Calculated properties

Formula  Symmetry  System  Theory  50% thermal conductivity accumulation frequency [1/cm]  90% thermal conductivity accumulation frequency [1/cm]
Cu₂ZrTe₂S  C2/m  at 300 K  r2SCAN  30  66
Er₃Cu₃Sb₄  I4̄3d  at 300 K  r2SCAN  33  108